compound; symmetry; functional; electron density-of-states effective mass [m₀]; CB effective density of states at 300 K [per cm³]; ΔE to next CB [eV]; hole effective mass [m₀]; valence-band density-of-states effective mass [m₀]; valence band effective density of states N_v at 300 K [per cm³]
trigonal Al2Mg2Te5; P-3m1, trigonal; r²SCAN+rVV10; 0.94; 2.3e+19; 0.13; 1.4; 4.7; 2.6e+20
triclinic C17H15BrN2O2; P-1, triclinic; r²SCAN+rVV10; 13; 1.2e+21; 0.05; 18; 9.3; 7.1e+20